Simulation summary

[r2SCAN+U] CrTiSbO6 (space group P42nm): density ρ = 5.47 g cm⁻³, energy relative to the most stable decomposition products = 2 meV atom⁻¹
[r2SCAN+rVV10] Mg4TeSe3 (space group Pmn21): density ρ = 3.46 g cm⁻³, energy relative to the most stable decomposition products = 22 meV atom⁻¹, cohesive energy of the solid = 3.57 eV/atom
[r2SCAN+U] Ca2TiWO6 (space group P21/c): density ρ = 5.83 g cm⁻³, energy relative to the most stable decomposition products = 51 meV atom⁻¹
[r2SCAN+U+rVV10] TiIrF5 (space group Cmmm): density ρ = 4.87 g cm⁻³, energy relative to the most stable decomposition products = 130 meV atom⁻¹, Fermi-level density of states = 0.12 per eV per atom
[r2SCAN+U] ScRhV2O8 (space group Pnnm): density ρ = 4.21 g cm⁻³, energy relative to the most stable decomposition products = 13 meV atom⁻¹
[DFT-r2SCAN] Zr4Co3Zn (space group Pmm2): density ρ = 7.41 g cm⁻³
[a learned potential] a-Te46.9Se23.1Sb22Si8: density ρ = 5.217 g cm⁻³, number density of atoms = 29.332 atoms/nm³, mean coordination number ⟨r⟩ = 2.697
[r2SCAN+rVV10] amorphous Si68B22Mg10 oxide (remark: a learned potential made the glass): density ρ = 2.231 g cm⁻³, Young's modulus (Y) = 54.741 GPa, average coordination number of the cations = 3.793, bond length averaged over all bonds = 1.617 angstrom, energy of formation = -2.862 eV/atom
[DFT-r2SCAN] Li2WO4·H2O (space group Pna21): density ρ = 3.66 g cm⁻³, energy relative to the most stable decomposition products = 26 meV atom⁻¹, cohesive energy of the solid = 4.98 eV/atom
[r2SCAN+rVV10] niobium trisulphide (NbS3) (space group Cmcm) (remark: elastically unstable): density ρ = 4.27 g cm⁻³ [expt.: NbS3 (distorted ZrSe3 type, P-1): density = 4.143 g/cm³]
[DFT-r2SCAN] Ag2Co2O7 (space group Fd-3m): density ρ = 6.67 g cm⁻³, energy relative to the most stable decomposition products = 165 meV atom⁻¹, cohesive energy of the solid = 3.76 eV/atom, Fermi-level density of states = 0.48 per eV per atom
[DFT-r2SCAN] La2InSi2 (space group Pbam): density ρ = 5.81 g cm⁻³, energy relative to the most stable decomposition products = -20 meV atom⁻¹, cohesive energy of the solid = 4.69 eV/atom, Fermi-level density of states = 0.36 per eV per atom
[DFT-r2SCAN] ZrRhNiZn (space group F-43m): density ρ = 8.966 g cm⁻³, mean nearest-neighbour (NN) spacing = 2.675 angstrom, a = 6.177 angstrom, Zn-site bond length averaged over the 8 nearest neighbours = 2.675 angstrom
[DFT-HSE06] YPaC2 (space group R-3m): density ρ = 8.67 g cm⁻³, energy relative to the most stable decomposition products = -42 meV atom⁻¹
[DFT-r2SCAN] Nb2InSn (space group Cm): density ρ = 8.18 g cm⁻³, energy relative to the most stable decomposition products = 87 meV atom⁻¹, cohesive energy of the solid = 4.72 eV/atom, Fermi-level density of states = 0.58 per eV per atom
[DFT-r2SCAN] ThGaSi (space group I41md): density ρ = 8.53 g cm⁻³, energy relative to the most stable decomposition products = 37 meV atom⁻¹, cohesive energy of the solid = 5.13 eV/atom, Fermi-level density of states = 0.66 per eV per atom
[r2SCAN+rVV10] a-SiO2-Y2O3-ZrO2 (18.5 mol% ZrO2 and 15.6 mol% Y2O3, balance SiO2) (remark: a learned potential made the glass): density ρ = 3.65 g cm⁻³
[r2SCAN+rVV10] Rh2ZrS5 (space group C2/m): density ρ = 5.44 g cm⁻³, energy relative to the most stable decomposition products = 87 meV atom⁻¹, cohesive energy of the solid = 5.12 eV/atom
[r2SCAN+U] Al2VO4 (space group P-4m2): density ρ = 4.18 g cm⁻³, energy relative to the most stable decomposition products = 47 meV atom⁻¹
[DFT-PBEsol] PbSn2Te3 (space group P-3m1): density ρ = 7.183 g cm⁻³, mean nearest-neighbour (NN) spacing = 3.159 angstrom, a = 4.483 angstrom, unit-cell parameter c = 10.99 angstrom, Te-site bond length averaged over the 6 nearest neighbours = 3.171 angstrom
[r2SCAN+rVV10] Tl5Ca2Cd6Te5F11 (space group P-4m2), NSP calculation: density ρ = 6.55 g cm⁻³, cohesive energy of the solid = 3.51 eV/atom
[DFT-r2SCAN] In3Ti2N5 (space group I4/mmm): density ρ = 7.34 g cm⁻³, energy relative to the most stable decomposition products = 374 meV atom⁻¹, cohesive energy of the solid = 4.53 eV/atom, Fermi-level density of states = 0.28 per eV per atom
[r2SCAN+rVV10] amorphous Sb27As18Se55 (remark: a learned potential made the glass): density ρ = 5.04 g cm⁻³
[r2SCAN+U] trivanadium pentoxide (V3O5) (space group P2/c): density ρ = 4.69 g cm⁻³, energy relative to the most stable decomposition products = -13 meV atom⁻¹ [expt.: density = 4.76 g/cm³ (Magnéli phase)]
[r2SCAN+U] CaCoTi(AsO4)3 (space group R3c): density ρ = 3.70 g cm⁻³, energy relative to the most stable decomposition products = 51 meV atom⁻¹
[r2SCAN+rVV10] NaLiAs2S4 (space group P1): density ρ = 3.02 g cm⁻³, energy relative to the most stable decomposition products = 6 meV atom⁻¹, cohesive energy of the solid = 3.36 eV/atom
[DFT-r2SCAN] CdZn3Te4 (space group Pm): density ρ = 5.633 g cm⁻³, mean nearest-neighbour (NN) spacing = 2.668 angstrom, a = 7.231 angstrom, b = 4.381 angstrom, unit-cell parameter c = 7.621 angstrom, interaxial angle β in the conventional cell = 90.03 degrees
[r2SCAN+rVV10] lanthanum metaborate (LaB3O6) (space group C2/c): density ρ = 4.25 g cm⁻³, cohesive energy of the solid = 7.04 eV/atom [expt.: density = 4.2 g/cm³ (single crystal, X-ray density, X-ray diffraction)]
[r2SCAN+rVV10] amorphous Nb74Zr21La5 oxide (remark: a learned potential made the glass): density ρ = 4.492 g cm⁻³, Young's modulus (Y) = 71.182 GPa, average coordination number of the cations = 5.844, bond length averaged over all bonds = 2.028 angstrom, energy of formation = -3.034 eV/atom
[DFT-r2SCAN] a-N42W41Si17 (remark: a learned potential made the glass): density ρ = 11.2 g cm⁻³
[DFT-r2SCAN] a-Ta77N23 (remark: a learned potential made the glass; some cells are partly ordered): density ρ = 15.2 g cm⁻³
[DFT-r2SCAN] Er2Mn3Al (space group R-3m): density ρ = 7.45 g cm⁻³, energy relative to the most stable decomposition products = 5 meV atom⁻¹, Fermi-level density of states = 0.80 per eV per atom